Calculated properties

Crystal  Space group  Method  Result
LaPd4Ga8  No. 139  DFT-r2SCAN  electron occupation of the 5d subshell per lanthanum atom 2.3; occupied La 5d band center relative to the Fermi level -2.76 eV; electron occupation of the 4f subshell per lanthanum atom 0.2; occupied La 4f band center relative to the Fermi level -2.25 eV; electron occupation of the 4d subshell per palladium atom 9.2; occupied Pd 4d band center relative to the Fermi level -3.75 eV
LaCo5Zn7  No. 44  DFT-r2SCAN  electron occupation of the 5d subshell per lanthanum atom 3.0; occupied La 5d band center relative to the Fermi level -2.67 eV; electron occupation of the 4f subshell per lanthanum atom 0.2; occupied La 4f band center relative to the Fermi level -1.75 eV; electron occupation of the 3d subshell per cobalt atom 7.9; occupied Co 3d band center relative to the Fermi level -2.36 eV
C10H18O2  No. 5  r2SCAN+rVV10  electron occupation of the 2p subshell per carbon atom 3.0; occupied C 2p band centre relative to the VBM -4.43 eV; electron occupation of the 1s subshell per hydrogen atom 0.7; occupied H 1s band centre relative to the VBM -5.05 eV; electron occupation of the 2p subshell per oxygen atom 4.8; occupied O 2p band centre relative to the VBM -3.70 eV
Cs3Sc3PaSe8  R-3m  r2SCAN+rVV10  electron occupation of the 5p subshell per cesium atom 6.0; occupied Cs 5p band centre relative to the VBM -9.92 eV; electron occupation of the 3d subshell per scandium atom 1.6; electron occupation of the 6d subshell per protactinium atom 2.5; electron occupation of the 5f subshell per protactinium atom 1.8; occupied Pa 5f band centre relative to the VBM -1.05 eV
Zr4InGa  No. 124  DFT-r2SCAN  electron occupation of the 4d subshell per zirconium atom 3.0; occupied Zr 4d band center relative to the Fermi level -1.01 eV; electron occupation of the 5s subshell per indium atom 1.1; occupied In 5s band center relative to the Fermi level -5.92 eV; electron occupation of the 5p subshell per indium atom 2.5; occupied In 5p band center relative to the Fermi level -2.11 eV
Cs3PdCl6  No. 14  r2SCAN+rVV10  electron occupation of the 5p subshell per cesium atom 6.0; occupied Cs 5p band centre relative to the VBM -7.33 eV; electron occupation of the 4d subshell per palladium atom 8.4; occupied Pd 4d band centre relative to the VBM -3.29 eV; electron occupation of the 3p subshell per chlorine atom 5.6; occupied Cl 3p band centre relative to the VBM -2.30 eV
La2Ni3PdSb4  No. 115  DFT-r2SCAN  electron occupation of the 5d subshell per lanthanum atom 2.3; occupied La 5d band center relative to the Fermi level -2.74 eV; electron occupation of the 4f subshell per lanthanum atom 0.2; occupied La 4f band center relative to the Fermi level -1.76 eV; electron occupation of the 3d subshell per nickel atom 9.0; occupied Ni 3d band center relative to the Fermi level -1.92 eV
V2CrFe  P4/mmm  DFT-r2SCAN  electron occupation of the 3d subshell per vanadium atom 3.9; occupied V 3d band center relative to the Fermi level -2.07 eV; electron occupation of the 3d subshell per chromium atom 5.2; occupied Cr 3d band center relative to the Fermi level -1.95 eV; electron occupation of the 3d subshell per iron atom 6.7; occupied Fe 3d band center relative to the Fermi level -2.91 eV
C6H5N2NaO6  No. 5  r2SCAN+rVV10  electron occupation of the 2p subshell per carbon atom 2.5; occupied C 2p band centre relative to the VBM -5.17 eV; electron occupation of the 2p subshell per oxygen atom 4.5; occupied O 2p band centre relative to the VBM -3.87 eV; electron occupation of the 2p subshell per nitrogen atom 1.8; occupied N 2p band centre relative to the VBM -8.22 eV
ZrFeP  No. 62  DFT-r2SCAN  electron occupation of the 4d subshell per zirconium atom 3.3; occupied Zr 4d band center relative to the Fermi level -2.95 eV; electron occupation of the 3d subshell per iron atom 6.8; occupied Fe 3d band center relative to the Fermi level -2.74 eV; electron occupation of the 3p subshell per phosphorus atom 3.8; occupied P 3p band center relative to the Fermi level -4.97 eV
GdCoGe  No. 62  DFT-r2SCAN  electron occupation of the 4s subshell per germanium atom 1.4; occupied Ge 4s band center relative to the Fermi level -8.95 eV; electron occupation of the 4p subshell per germanium atom 3.1; occupied Ge 4p band center relative to the Fermi level -2.81 eV
(O2)Bi2F6  No. 64  r2SCAN+rVV10  electron occupation of the 2p subshell per fluorine atom 5.6; occupied F 2p band centre relative to the VBM -2.39 eV
YBiRu2O7  Imma  DFT-r2SCAN  electron occupation of the 4d subshell per ruthenium atom 5.9; occupied Ru 4d band centre relative to the VBM -3.59 eV; electron occupation of the 2p subshell per oxygen atom 4.9; occupied O 2p band centre relative to the VBM -4.50 eV
Sc3MgN  No. 221  DFT-r2SCAN  electron occupation of the 3d subshell per scandium atom 1.8; occupied Sc 3d band center relative to the Fermi level -1.34 eV; electron occupation of the 2p subshell per nitrogen atom 4.3; occupied N 2p band center relative to the Fermi level -4.01 eV
antiperovskite Fe3PdN  -  DFT-r2SCAN  electron occupation of the 3d subshell per iron atom 6.5; occupied Fe 3d band center relative to the Fermi level -3.17 eV; electron occupation of the 4d subshell per palladium atom 9.4; occupied Pd 4d band center relative to the Fermi level -3.40 eV; electron occupation of the 2p subshell per nitrogen atom 4.4; occupied N 2p band center relative to the Fermi level -6.60 eV
Ti4In3  P63/m  DFT-r2SCAN  electron occupation of the 3d subshell per titanium atom 2.9; occupied Ti 3d band center relative to the Fermi level -1.12 eV; electron occupation of the 5s subshell per indium atom 1.1; occupied In 5s band center relative to the Fermi level -6.06 eV; electron occupation of the 5p subshell per indium atom 2.4; occupied In 5p band center relative to the Fermi level -2.93 eV
AcAu2In2  No. 139  DFT-r2SCAN  electron occupation of the 5s subshell per indium atom 1.1; occupied In 5s band center relative to the Fermi level -5.69 eV; electron occupation of the 5p subshell per indium atom 2.2; occupied In 5p band center relative to the Fermi level -3.24 eV
Ba2CaMnFe2F14  No. 15  r2SCAN+U  electron occupation of the 5p subshell per barium atom 6.0; occupied Ba 5p band centre relative to the VBM -11.36 eV; electron occupation of the 3d subshell per manganese atom 5.1; occupied Mn 3d band centre relative to the VBM -1.90 eV; electron occupation of the 3d subshell per iron atom 5.5; occupied Fe 3d band centre relative to the VBM -7.17 eV
Cs3Cd2Br3Cl4  No. 71  r2SCAN+rVV10  electron occupation of the 3p subshell per chlorine atom 5.7; occupied Cl 3p band centre relative to the VBM -1.37 eV
Sr2GaAl  No. 11  DFT-r2SCAN  electron occupation of the 4s subshell per gallium atom 1.4; occupied Ga 4s band center relative to the Fermi level -5.93 eV; electron occupation of the 4p subshell per gallium atom 3.0; occupied Ga 4p band center relative to the Fermi level -1.42 eV; electron occupation of the 3p subshell per aluminum atom 2.8; occupied Al 3p band center relative to the Fermi level -1.40 eV
Y3Ir2PtIn2Sn  No. 38  DFT-r2SCAN  electron occupation of the 4d subshell per yttrium atom 2.0; occupied Y 4d band center relative to the Fermi level -2.58 eV; electron occupation of the 5d subshell per iridium atom 8.2; occupied Ir 5d band center relative to the Fermi level -2.34 eV; electron occupation of the 5d subshell per platinum atom 9.0; occupied Pt 5d band center relative to the Fermi level -3.64 eV
KCdScBr6  No. 163  r2SCAN+rVV10  electron occupation of the 3p subshell per potassium atom 6.0; occupied K 3p band centre relative to the VBM -11.73 eV; electron occupation of the 4d subshell per cadmium atom 10; occupied Cd 4d band centre relative to the VBM -6.84 eV; electron occupation of the 3d subshell per scandium atom 1.5; electron occupation of the 4p subshell per bromine atom 5.5
CdInCl3  No. 62  r2SCAN+rVV10  electron occupation of the 4d subshell per cadmium atom 10; occupied Cd 4d band centre relative to the VBM -8.13 eV; electron occupation of the 5s subshell per indium atom 1.9; occupied In 5s band centre relative to the VBM -2.19 eV; electron occupation of the 5p subshell per indium atom 0.8; electron occupation of the 3p subshell per chlorine atom 5.6
Cs2IrH4F10  No. 14  DFT-r2SCAN  electron occupation of the 2p subshell per fluorine atom 5.6; occupied F 2p band centre relative to the VBM -4.47 eV
KBiTiO4  P21/c  DFT-r2SCAN  electron occupation of the 3p subshell per potassium atom 5.9; occupied K 3p band centre relative to the VBM -12.06 eV; electron occupation of the 6s subshell per bismuth atom 1.8; occupied Bi 6s band centre relative to the VBM -8.04 eV; electron occupation of the 6p subshell per bismuth atom 1.3; occupied Bi 6p band centre relative to the VBM -3.43 eV
RbV3F9  No. 191  r2SCAN+U  electron occupation of the 4p subshell per rubidium atom 6.0; occupied Rb 4p band center relative to the Fermi level -11.91 eV; electron occupation of the 3d subshell per vanadium atom 3.1; occupied V 3d band center relative to the Fermi level -2.74 eV; electron occupation of the 2p subshell per fluorine atom 5.7; occupied F 2p band center relative to the Fermi level -6.37 eV
Mg7Ag5In  No. 44  DFT-r2SCAN  electron occupation of the 4d subshell per silver atom 9.9; occupied Ag 4d band center relative to the Fermi level -5.44 eV; electron occupation of the 5s subshell per indium atom 1.6; occupied In 5s band center relative to the Fermi level -5.65 eV; electron occupation of the 5p subshell per indium atom 3.5; occupied In 5p band center relative to the Fermi level -2.64 eV
CaIrZnIn  No. 36  DFT-r2SCAN  electron occupation of the 5p subshell per indium atom 2.6; occupied In 5p band center relative to the Fermi level -2.81 eV
CrMnFeGa  F-43m  DFT-r2SCAN  electron occupation of the 4s subshell per gallium atom 1.2; occupied Ga 4s band center relative to the Fermi level -7.45 eV; electron occupation of the 4p subshell per gallium atom 2.8; occupied Ga 4p band center relative to the Fermi level -3.51 eV
CoNi5Ir2  No. 55  DFT-r2SCAN  electron occupation of the 3d subshell per cobalt atom 7.6; occupied Co 3d band center relative to the Fermi level -3.13 eV; electron occupation of the 3d subshell per nickel atom 8.7; occupied Ni 3d band center relative to the Fermi level -2.41 eV; electron occupation of the 5d subshell per iridium atom 8.1; occupied Ir 5d band center relative to the Fermi level -3.41 eV
Bi2(SO4)3  No. 15  DFT-r2SCAN  electron occupation of the 2p subshell per oxygen atom 4.9; occupied O 2p band centre relative to the VBM -3.01 eV
Nb3Mn3Ge2Si  P-62m  DFT-r2SCAN  electron occupation of the 4d subshell per niobium atom 4.5; occupied Nb 4d band center relative to the Fermi level -2.41 eV; electron occupation of the 3d subshell per manganese atom 5.7; occupied Mn 3d band center relative to the Fermi level -2.62 eV; electron occupation of the 4s subshell per germanium atom 1.3; occupied Ge 4s band center relative to the Fermi level -9.72 eV